First-principles data

When W3Co deposited on a-SiO2 is calculated with r2SCAN (remark: a learned potential made the glass), the EWF is 4.179 eV and the work function of the separated electrode is 4.317 eV.
When CrRu on amorphous ZrO2 is calculated with r2SCAN (remark: a learned potential made the glass; this method failed a lab check: effective work function on HfO₂), the EWF is 4.26 eV.